Ti8VReOs2B12 in #10, partner: Cu(111)
functional: r²SCAN
work of adhesion to Cu(111) by r2SCAN: 3.57 J/m²
wetting ratio with Cu(111) by r2SCAN: 1.14